compound	symmetry	method	volume of the conventional unit cell (6 atoms) [Å³]
GaZn2Ni3	P4/mmm	MACE-MPA-0 (machine-learned potential)	73.31